First-principles data

Cu2MgO4 (I41/amd); r²SCAN; density ρ: 4.55 g/cc; formation energy ΔEcp relative to the most competing phases: 46 meV atom⁻¹; atomization energy per atom: 4.23 eV per atom
TlBa₂(OH)₇ (C2/c, #15); r²SCAN; electron DOS effective mass: 0.53 mₑ; effective density of states at the conduction band edge at 300 K: 9.8e+18 per cm³; energy of the next conduction band above the lowest one: 1.02 eV; hole effective mass: 6.4 mₑ; density-of-states mass md* for holes: 6.8 mₑ; valence band effective density of states Nv at 300 K: 4.5e+20 per cm³